Simulation summary

| compound | space group | theory | total spin moment per formula unit [μB] |
|---|---|---|---|
| aluminum molybdenum oxide (Al2MoO6) | P21/c | DFT-r2SCAN | 0.00 |
| CsTlO2 | P63/mmc | DFT-r2SCAN | 0.00 |